Simulation summary

compound	space group	functional	result
Zn5Ga	Cmmm, #65	r²SCAN	cell volume V (Z = 2) 178.2 Å³
gamma-MgAgSb	-	LDA	cell volume V 261.1 Å³; number of atoms in the cell 12
HfCuAl	P4/nmm, #129	r2SCAN+SOC	cell volume V (Z = 2) 99.08 Å³; volume per atom 16.51 Å³
BaN3Br	P21/m	HSE06	cell volume V 209.9 Å³; number of formula units Z 2